{"formula": "W4Zn3MgO16", "sg": "P2", "xc": "PBEsol", "unit cell volume [Å³]": 261.9, "number of atoms in the cell": 24}